{"formula": "intermetallic La3RhIn5", "sg": "#189", "xc": "r²SCAN", "remark": "metallic, and in good metals electrons carry most of the heat", "bulk modulus divided by modulus of rigidity": 1.73, "compressional wave velocity [km s⁻¹]": 3.87, "transverse acoustic velocity [km s⁻¹]": 2.21, "average sound velocity [km s⁻¹]": 2.46, "ΘD [K]": 244, "minimal lattice thermal conductivity (k_min) [W/(m·K)]": 0.52}
{"formula": "C16H20CaO12P2", "sg": "#2", "xc": "r2SCAN+rVV10", "bulk modulus divided by modulus of rigidity": 2.06, "compressional wave velocity [km s⁻¹]": 4.48, "transverse acoustic velocity [km s⁻¹]": 2.43, "average sound velocity [km s⁻¹]": 2.71, "ΘD [K]": 381, "minimal lattice thermal conductivity (k_min) [W/(m·K)]": 1.2}